According to PBEsol+U, CoF<sub>2</sub> (space group P4<sub>2</sub>/mnm) has a unit cell volume (Z = 2) of 69.76 Å³.
According to r2SCAN+D3(BJ), C6H18Si2Po (space group C2/c) has a unit cell volume of 1186 Å³ and a number of atoms in the cell of 108.
At the rigid-ion Morse (force field) level, SiO<sub>2</sub> (space group P6<sub>4</sub>22) shows a unit cell volume (Z = 3) of 124.6 Å³.
At the GGA-PBE level, EuNi<sub>5</sub> (space group P6/mmm) shows a unit cell volume (6 atoms) of 84.42 Å³.
At the GGA-PBEsol level, CaSnO<sub>3</sub> (space group Imma) shows a unit cell volume of 250.5 Å³ and a number of formula units Z of 4.
According to MACE-MPA-0 (machine-learned potential), ZrTiS4 (space group Cmmm) has a unit cell volume of 256.5 Å³ and a number of atoms in the cell of 12.
At the r2SCAN meta-GGA level, Li<sub>2</sub>SrBi<sub>2</sub> (space group I4/mmm) shows a unit cell volume (10 atoms) of 275.8 Å³.
At the GGA-PBEsol level, YTaO4 (space group P-4m2) shows a unit cell volume (6 atoms) of 67.22 Å³.